DFT results

| formula | symmetry | system | functional | remark | result |
|---|---|---|---|---|---|
| MnZrTe3 | P21/m, No. 11 | at a temperature of 600 K | r2SCAN+rVV10 | - | a-axis κ_ph within one 100 nm crystallite 0.56 W m⁻¹ K⁻¹; lattice contribution to the thermal conductivity along b within one grain of size 100 nm 0.98 W m⁻¹ K⁻¹; c-axis lattice thermal conductivity of a single 100 nm grain 0.92 W m⁻¹ K⁻¹ |
| Ba2P2Se6 | P21/c, No. 14 | at a temperature of 300 K | r2SCAN+rVV10 | - | a-axis κ_ph within one 100 nm crystallite 0.69 W m⁻¹ K⁻¹; lattice contribution to the thermal conductivity along b within one grain of size 100 nm 0.61 W m⁻¹ K⁻¹; c-axis lattice thermal conductivity of a single 100 nm grain 0.95 W m⁻¹ K⁻¹ |
| MnSbSe4 | P2/m, No. 10 | at a temperature of 600 K | r2SCAN+rVV10 | metallic, and in good metals electrons carry most of the heat; the lattice part leaves out scattering by electrons, so may be too high | a-axis κ_ph within one 100 nm crystallite 0.39 W m⁻¹ K⁻¹; lattice contribution to the thermal conductivity along b within one grain of size 100 nm 3.7 W m⁻¹ K⁻¹; c-axis lattice thermal conductivity of a single 100 nm grain 3.1 W m⁻¹ K⁻¹ |
| CuAsTe3 | Cmc21, No. 36 | at a temperature of 300 K | r2SCAN+rVV10 | - | a-axis κ_ph within one 100 nm crystallite 1.2 W m⁻¹ K⁻¹; lattice contribution to the thermal conductivity along b within one grain of size 100 nm 0.48 W m⁻¹ K⁻¹; c-axis lattice thermal conductivity of a single 100 nm grain 0.55 W m⁻¹ K⁻¹ |
| Ba2S3 | I41md, No. 109 | at a temperature of 300 K | r2SCAN+rVV10 | - | a-axis κ_ph within one 100 nm crystallite 0.82 W m⁻¹ K⁻¹; lattice contribution to the thermal conductivity along b within one grain of size 100 nm 0.82 W m⁻¹ K⁻¹; c-axis lattice thermal conductivity of a single 100 nm grain 0.45 W m⁻¹ K⁻¹ |
| ScI3 | R-3 | at 300 K | r2SCAN+rVV10 | - | a-axis κ_ph within one 100 nm crystallite 1.3 W m⁻¹ K⁻¹; lattice contribution to the thermal conductivity along b within one grain of size 100 nm 1.3 W m⁻¹ K⁻¹; c-axis lattice thermal conductivity of a single 100 nm grain 0.41 W m⁻¹ K⁻¹ |
| TbTaO4 | P2/c | at 600 K | r²SCAN | - | a-axis κ_ph within one 100 nm crystallite 3.3 W m⁻¹ K⁻¹; lattice contribution to the thermal conductivity along b within one grain of size 100 nm 2.4 W m⁻¹ K⁻¹; c-axis lattice thermal conductivity of a single 100 nm grain 3.3 W m⁻¹ K⁻¹ |
| KNaAl2O(AsO4)2 | Pnma, No. 62 | at a temperature of 300 K | r²SCAN | - | a-axis κ_ph within one 100 nm crystallite 0.88 W m⁻¹ K⁻¹; lattice contribution to the thermal conductivity along b within one grain of size 100 nm 1.6 W m⁻¹ K⁻¹ |
| Ba2Mg(BO3)2 | R-3m, No. 166 | at a temperature of 300 K | r²SCAN | - | a-axis κ_ph within one 100 nm crystallite 3.3 W m⁻¹ K⁻¹; lattice contribution to the thermal conductivity along b within one grain of size 100 nm 3.3 W m⁻¹ K⁻¹; c-axis lattice thermal conductivity of a single 100 nm grain 1.8 W m⁻¹ K⁻¹ |
| Li4Sr3Si2N6 | C2/m, No. 12 | at a temperature of 600 K | r²SCAN | - | a-axis κ_ph within one 100 nm crystallite 1.7 W m⁻¹ K⁻¹; lattice contribution to the thermal conductivity along b within one grain of size 100 nm 1.6 W m⁻¹ K⁻¹; c-axis lattice thermal conductivity of a single 100 nm grain 1.9 W m⁻¹ K⁻¹ |
| Li3VO4 | Pnma | at 600 K | r²SCAN | - | a-axis κ_ph within one 100 nm crystallite 3.5 W m⁻¹ K⁻¹; lattice contribution to the thermal conductivity along b within one grain of size 100 nm 4.9 W m⁻¹ K⁻¹; c-axis lattice thermal conductivity of a single 100 nm grain 4.7 W m⁻¹ K⁻¹ |
| B8 AlP | - | at a temperature of 600 K | r²SCAN | metallic, and in good metals electrons carry most of the heat; by r2SCAN, their part is 21 W/(m K) at 300 K; the lattice part leaves out scattering by electrons, so may be too high | a-axis κ_ph within one 100 nm crystallite 3.1 W m⁻¹ K⁻¹; lattice contribution to the thermal conductivity along b within one grain of size 100 nm 3.1 W m⁻¹ K⁻¹; c-axis lattice thermal conductivity of a single 100 nm grain 4.3 W m⁻¹ K⁻¹ |
| Sn2Te5 | C2/m, No. 12 | at a temperature of 300 K | r2SCAN+rVV10 | - | a-axis κ_ph within one 100 nm crystallite 0.46 W m⁻¹ K⁻¹; lattice contribution to the thermal conductivity along b within one grain of size 100 nm 1.5 W m⁻¹ K⁻¹; c-axis lattice thermal conductivity of a single 100 nm grain 0.45 W m⁻¹ K⁻¹ |
| BaCu2SnSe4 | Ama2, No. 40 | at a temperature of 300 K | r2SCAN+rVV10 | - | a-axis κ_ph within one 100 nm crystallite 0.97 W m⁻¹ K⁻¹; lattice contribution to the thermal conductivity along b within one grain of size 100 nm 0.76 W m⁻¹ K⁻¹; c-axis lattice thermal conductivity of a single 100 nm grain 0.92 W m⁻¹ K⁻¹ |
| β-KBiSe2 | - | at a temperature of 300 K | r2SCAN+rVV10 | - | a-axis κ_ph within one 100 nm crystallite 1.8 W m⁻¹ K⁻¹; lattice contribution to the thermal conductivity along b within one grain of size 100 nm 1.8 W m⁻¹ K⁻¹; c-axis lattice thermal conductivity of a single 100 nm grain 1.2 W m⁻¹ K⁻¹ |
| tetragonal NbO(PO4) | - | at a temperature of 600 K | r²SCAN | - | a-axis κ_ph within one 100 nm crystallite 4.3 W m⁻¹ K⁻¹; lattice contribution to the thermal conductivity along b within one grain of size 100 nm 4.3 W m⁻¹ K⁻¹; c-axis lattice thermal conductivity of a single 100 nm grain 3.2 W m⁻¹ K⁻¹ |